DFT results

Formula & Space group & Case & Theory & Remark & Result & lab value \\
\hline
Sc2CuAs & Pmmn & - & r2SCAN & - & formation energy -0.87 eV/atom & - \\
CrV3Se8 & R-3m & - & r2SCAN+rVV10 & - & quadrupole coupling size (V) 4.73 MHz; highest NQR line (V) 0.959 MHz & - \\
OsSn2 & I4/mcm & +3% uniaxial strain along [100], other dimensions held & PBEsol & - & density of states within about 0.2 eV of the Fermi level 0.856 states/eV per atom; energy relative to the unstrained cell 13.06 meV/atom; uniaxial stress, positive in tension 6.823 GPa & - \\
full-Heusler Pd2HfSn & - & - & r2SCAN & has imaginary modes; without LO-TO splitting & highest zone-center phonon 144 cm-1 & - \\
Rb4I3BrF4 & Amm2 & +1.5% strain along [001], no Poisson relaxation & LDA & - & calculated smallest direct gap 1.478 eV & - \\
Na3TiV2Te6 & C2/m & - & r2SCAN+rVV10 & - & formation energy -0.85 eV/atom & - \\
ScMg2Rh(101) surface & I4/mmm & Sc termination above Rh and, on the other side, Mg termination above Sc & r2SCAN & - & mean surface energy 1.34 J/m²; mean tensile surface stress averaged over directions 0.7 N/m & - \\
Ru3IrGa4 & Pmmm & - & r2SCAN & - & absorption of a small sphere in water (400 to 700 nm) 17 μm²/μm³; absorption of a small sphere in water (700 to 1350 nm) 11 μm²/μm³ & - \\
SrF4 & C2/m & hole carriers & r2SCAN+SOC & - & Seebeck coefficient at 600 K (doping 1e+18 per cm³) 855 μV/K; Seebeck coefficient at 600 K (doping 1e+19 per cm³) 656 μV/K; Seebeck coefficient at 600 K (doping 1e+20 per cm³) 458 μV/K; Seebeck coefficient at 600 K (doping 1e+21 per cm³) 260 μV/K & - \\
cubic struvite analogue CsMgAsO4·6H2O & - & - & HSE06 & - & calculated band gap 6.16 eV & - \\
BaSi2O5 & C2/c & O monovacancy (VO), Wyckoff position 4e (0, 0.77, 0.25), at the chemical potential limit most favorable to the defect & r2SCAN with HSE06 band edges & further charges may be stable & formation energy with Fermi level at valence band top (charge +2) -6.27 eV; formation energy with Fermi level at valence band top (charge 0) 1.11 eV & - \\
Sc10Sb3As3 & P-62m & - & r2SCAN & - & states at the Fermi level per eV per atom of its element (Sc 3d) 0.84; states at the Fermi level per eV per atom of its element (Sb 5s) 0.004; states at the Fermi level per eV per atom of its element (Sb 5p) 0.053; states at the Fermi level per eV per atom of its element (As 4s) 0.005; states at the Fermi level per eV per atom of its element (As 4p) 0.052 & - \\
SrFe2SiO5 & P4/nmm & - & r2SCAN+U & - & formation energy -2.27 eV/atom & - \\
CSi2Ge3 & Imm2 & - & LDA & - & density of states within about 0.2 eV of the Fermi level 0.043 states/eV per atom & - \\
Ba3SrS4(001) surface & P4/mmm & SrS termination above BaS, from the bulk band edges & HSE06 & - & surface electron affinity 2.33 eV & - \\
Hf2Co2Pt & P4/mbm & - & r2SCAN+SOC & - & orbital moments (spins along c, Co) 0.043 μB; orbital moments (spins along a, Hf) -0.005 μB; orbital moments (spins along a, Co) 0.062 μB & - \\
RbCeSe2 & P63/mmc & - & r2SCAN+rVV10 & - & energy above hull 0.0 meV/atom; cohesive energy 4.66 eV/atom; density 4.84 g/cm³ & - \\
AlSiTe & R-3m & holes & r2SCAN+SOC & The undoped crystal's own electrons and holes change the coefficient by 10 μV/K or more up to 10¹⁸ per cm³ at 900 K, and the second set's often at heavier doping and lower temperature too. Those values hang on the gap, and on giving electrons and holes the same relaxation time. r2SCAN usually makes a gap too narrow. HSE06 gives these bands a gap of 1.44 eV & Seebeck coefficient at 600 K (doping 1e+18 per cm³) 500 μV/K; Seebeck coefficient at 600 K (doping 1e+19 per cm³) 304 μV/K; Seebeck coefficient at 600 K (doping 1e+20 per cm³) 130 μV/K & - \\
CuIn5S8 & C2 & calculated at 600 K & r2SCAN & - & lattice thermal conductivity within one 100 nm grain (a) 1.4 W/(m K); lattice thermal conductivity within one 100 nm grain (b) 1.6 W/(m K); lattice thermal conductivity within one 100 nm grain (c) 1.3 W/(m K) & - \\
Ti2ZnB2(010) surface & Cmmm & Ti termination above B & r2SCAN & - & work function 3.38 eV & - \\
La2GeCl2 & R-3m & +2.4% equibiaxial strain in (0001) & HSE06+D3 & - & calculated smallest direct gap 1.135 eV; energy relative to the unstrained cell 9.859 meV/atom; mean in-plane stress, positive in tension 2.109 GPa & - \\
Ag6Zn2Al3 & R-3m & - & r2SCAN & - & reflectance (450 nm) 77 %; reflectance (550 nm) 81 %; reflectance (633 nm) 81 %; reflectance (650 nm) 81 % & - \\
BaTi6O13 & P-1 & Bi incorporated on the Ti sublattice (BiTi) & the study of a defect (r2SCAN, against HSE06's band edges) & - & defect's formation energy in mid-gap, under the growth that favours it 1.76 eV & - \\
C18H14I2N2O2 & P-1 & - & r2SCAN+rVV10 & - & electrons per atom (filled shells, N 2p) 3.6; band centre from the valence band top (filled shells, N 2p) -4.80 eV; electrons per atom (filled shells, I 5p) 4.9; band centre from the valence band top (filled shells, I 5p) -2.09 eV & - \\
BaY2O4 & Fd-3m & - & PBEsol & - & lowest optical phonon at the zone centre (negative if imaginary) 108.0 cm⁻¹; mean electronic relative permittivity 3.986; mean lattice thermal conductivity at 300 K 8.920 W/(m K); mean lattice thermal conductivity at 300 K with a single isotope of each element 8.938 W/(m K); long-wavelength refractive index (mean over directions) 1.996; birefringence (extraordinary less ordinary index) 0.000 & BaY2O4 (orthorhombic, Pnma): thermal conductivity 3.1 W/(m K) (298 K) \\
EuBr3·6H2O & P2/c & - & r2SCAN+rVV10 & - & elastic constant (C46) 0.7 GPa & - \\
LaTcRhSi2 & I-4m2 & - & r2SCAN & - & resistivity times mean free path along worst axis 26.8 ×10⁻¹⁶ Ω m² & - \\
BaPtP(111) surface & P213 & half a plane of Ba termination above P & r2SCAN & - & work function 3.21 eV & - \\
Ni(VO)2(PO4)2 & P21/c & - & r2SCAN+U & - & bulk modulus 109 GPa & - \\
Ba5MgAg2 & I4/mcm & - & r2SCAN & - & magnetic moment 0.00 μB/atom & - \\
La3Zn & P4/mmm & - & r2SCAN+D4 & - & calculated band gap 0.00 eV & - \\
ScInAl(11-20) surface & P-6m2 & 13.9 Å slab & WC & - & density of states within about 0.2 eV of the Fermi level 0.536 states/eV per atom & - \\